DFT results

Task: estimate the r2SCAN+SOC result for a neutral Pd vacancy in Pt2PdZn4 (space group I4/mmm) (28-atom cell, from the pure elements).
Answer: energy of formation 0.79 eV